Computed values

Calculations on orthorhombic La3Y3Zn3Mg2Al (Imm2) with HSE06 yield a cell volume (24 atoms) of 640.3 Å³.